| formula | symmetry | case | method | remark | result |
|---|---|---|---|---|---|
| Ba4 Co1 O12 Re2 | #166 | - | r2SCAN+U | - | distance to the convex hull 0.0 meV/atom; calculated density 7.43 g/cc; E_form (SOC) -2.563 eV/atom |
| Al1 Mg2 Rh2 | #127 | - | r2SCAN+rVV10 | - | mean density of states in a window of roughly ±0.4 eV centred on EF 0.247 states/eV per atom |
| Rb4LaNp3S8 | R-3m | - | r2SCAN+rVV10 | - | distance to the convex hull 0.0 meV/atom; cohesive energy of the solid 4.92 eV/atom; calculated density 5.17 g/cc; E_form (SOC) -1.955 eV/atom |
| β-Ga2O3 | - | defect pair of Mg incorporated on the Ga sublattice and Zn incorporated on the Ga sublattice (Mg_Ga–Zn_Ga) | r²SCAN | - | E_bind for Mg_Ga^0 + Zn_Ga^0 → (Mg_Ga–Zn_Ga)^0 (> 0 is attractive) 0.20 eV; E_bind for Mg_Ga^- + Zn_Ga^0 → (Mg_Ga–Zn_Ga)^- (> 0 is attractive) 0.10 eV; E_bind for Mg_Ga^- + Zn_Ga^- → (Mg_Ga–Zn_Ga)^2- (> 0 is attractive) -0.42 eV |
| Pt1 Sb1 Tb1 | #216 | absolute temperature 300 K | r²SCAN | - | lattice component of thermal conductivity (κl) 5.0 W/mK; lattice thermal conductivity κl in the absence of isotopic disorder 5.0 W/mK; κph with boundary scattering for 100 nm grains 3.4 W/mK; lattice contribution to the thermal diffusivity 3.0 mm²/s; isochoric heat capacity per unit volume 1.69 MJ/(m³ K); specific-heat-weighted anharmonic phonon linewidth in percent of frequency 0.99 |
| Ni1 Si1 Sr1 | #198 | - | r²SCAN | - | B0 75 GPa |
| N1 U1 | #166 | - | r²SCAN | - | wavelength of the dip in R(λ) 670 nm; reflectance at the dip 44 % |
| Co1 O12 P4 | #2 | - | r2SCAN+U | - | hole effective density of states (Nv) at 300 K 2.3e+20 cm^-3; energy separation to the next valence band of the same spin 0.02 eV; absolute energy difference between the majority- and minority-spin VBMs 0.08 eV |
| ordered W0.25Mo0.75 | #71 | - | r²SCAN | - | interband part of Im ε(ω) at a photon energy of 0.5 eV 21; interband part of Im ε(ω) at a photon energy of 0.75 eV 22; interband part of Im ε(ω) at a photon energy of 1 eV 21; interband part of Im ε(ω) at a photon energy of 1.25 eV 18; interband part of Im ε(ω) at a photon energy of 1.5 eV 21; interband part of Im ε(ω) at a photon energy of 2 eV 30 |
| O1-NiO2 | #164 | missing Ni atom (V_Ni) | HSE06 | - | E(+/0) - E_VBM 1.32 eV; E_CBM - E(+/0) 1.17 eV; E(0/-) - E_VBM 1.90 eV; E_CBM - E(0/-) 0.59 eV |
| Al3 Au1 Si2 Sr3 | #189 | - | r²SCAN | - | spectral reflectance R(λ) at 450 nm 52 %; spectral reflectance R(λ) at 550 nm 60 %; spectral reflectance R(λ) at 633 nm 57 %; spectral reflectance R(λ) at 650 nm 57 % |
| TeO2/WSe2 heterobilayer | - | - | r2SCAN+rVV10 with HSE06 band edges | - | barrier height for electrons going from WSe2 to TeO2 0.542 eV |
| Mg1 O6 Pd1 Te1 | #163 | - | r²SCAN | - | nearest-neighbour bond length d(Te–O) 1.93 Å; nearest-neighbour bond length d(Pd–O) 1.99 Å; nearest-neighbour bond length d(Mg–O) 2.15 Å |
| Ca2 In3 Ir1 | #194 | - | r²SCAN | - | volume per atom 23 Å^3/atom |
| Ag2 F6 Ni1 | #136 | - | r2SCAN+U | - | volume per atom 13 Å^3/atom |
| Cl2 H1 Rb3 | - | (11-20) slab, film thickness ~9 Å, {110}-oriented with respect to the parent cubic axes, Tl in place of the outermost Rb | HSEsol | - | calculated minimum direct band gap 3.656 eV |
| Cu1 In1 S2 | #33 | (010) surface plane, 15.5 Å slab | HSE06 | - | mean nearest-neighbor separation 2.346 Å; slab thickness d between the centres of the outermost atoms 14.20 Å; closest atom–atom distance 2.235 Å |
| Cl4 Fr2 Hg1 | #139 | - | r2SCAN+rVV10 | - | volume per atom 35 Å^3/atom |
| Ag1 Cu1 Ga2 O4 | #187 | absolute temperature 600 K | r²SCAN | - | κL,a 8.5 W/mK; b-direction phonon thermal conductivity kph 8.5 W/mK; κph ∥ c 12 W/mK |
| As1 O5 V1 | #14 | absolute temperature 600 K | r2SCAN+rVV10 | - | wavenumber below which vibrational modes carry 50% of the heat current 70 cm⁻¹; wavenumber below which vibrational modes carry 90% of the heat current 303 cm⁻¹ |
| Al1 As2 B2 Sb1 | #44 | - | PET-OMAD-S (machine-learned potential) | - | Hill-averaged shear modulus GH 58.63 GPa; VRH Young's modulus 145.7 GPa; Poisson's ratio (Hill) 0.243; estimated Vickers hardness (empirical correlation) 8.853 GPa; polycrystalline longitudinal elastic wave velocity vl 5.861 km/s; transverse sound velocity vt of the polycrystalline aggregate 3.417 km/s |
| Ce3 La6 N10 | #8 | - | r²SCAN | - | calculated minimum direct energy gap 1.06 eV |
| cubic Ir(111)/rhombohedral MoS2(0001) interface | - | - | r2SCAN+rVV10 | this method failed a lab check: work of separation | work of separation (WoS) 1.36 J m⁻² |
| Ba1 F7 Mg1 Mn1 | #14 | - | r2SCAN+U | - | μ0M 0.36 T |